First-principles data

crystal  space group  method  largest lasting magnetic moment of any d shell in the paramagnetic regime [μB]  largest instantaneous d-shell magnetic moment [μB]  mass enhancement factor
TaPdGe  P-62m, hexagonal  PBEsol+DMFT  0.021  0.795  1.008